Simulation summary

* YSc2As3 (I4/mmm): PBEsol formation enthalpy -1.44 eV per atom
* SrSn2Te3 (P-3m1): r2SCAN+rVV10 formation enthalpy -0.82 eV per atom
* Cr(NH3)3Br3 (P-1): r2SCAN+U+rVV10 formation enthalpy -0.67 eV per atom
* Ba3AsI2 (C2/m): r2SCAN+rVV10 formation enthalpy -1.72 eV per atom
* Ta2ZrGe6 (C222): r²SCAN formation enthalpy -0.31 eV per atom
* PdInSb (P42/mmc): r2SCAN+rVV10 formation enthalpy -0.39 eV per atom
* C4H7N9 (P21/c): r2SCAN+rVV10 formation enthalpy 0.08 eV per atom
* Fe2Ni3Pt (P4/mmm): PBEsol formation enthalpy -0.03 eV per atom
* Cu2SiSe3 (Imm2): LDA formation enthalpy -0.17 eV per atom
* La3Te4 (I-43d): PBE0 formation enthalpy -1.85 eV per atom
* trirutile ZnTa2O6: RPBE formation enthalpy -2.36 eV per atom
* NaIn5Br6 (C2/m): r2SCAN+rVV10 formation enthalpy -0.87 eV per atom
* FrCsAgTlCl6 (F-43m): r2SCAN+rVV10+SOC formation enthalpy -1.53 eV per atom
* V6InSn (Pmma): r²SCAN formation enthalpy -0.08 eV per atom
* Na4CdTeO6 (C2): r²SCAN formation enthalpy -1.66 eV per atom
* NaMn2MoF8 (Cmmm): r2SCAN+U formation enthalpy -2.92 eV per atom
* Fe2Ni5Pt5 (C2/m): r²SCAN formation enthalpy -0.19 eV per atom
* Cu2In2Te3S (C2): PET-OMAD-S (machine-learned potential) formation enthalpy -0.27 eV per atom
* CaLaIr (P3m1): HSE06 formation enthalpy -0.44 eV per atom
* MnCdAl2 (I4/mmm): MACE-MPA-0 (machine-learned potential) (remark: not the ground state) formation enthalpy 0.06 eV per atom
* Lu2TlF7 (Cmmm): HSE06 formation enthalpy -3.79 eV per atom
* In4HgSeTe2 (P2/m): optPBE-vdW (remark: doubtful: it includes the strain energy of another functional's geometry) formation enthalpy -0.26 eV per atom
* TaMoCo3Al3 (Pmm2): r²SCAN formation enthalpy -0.18 eV per atom
* Sr3Ge2B6O16 (P-1): r2SCAN+rVV10 formation enthalpy -2.73 eV per atom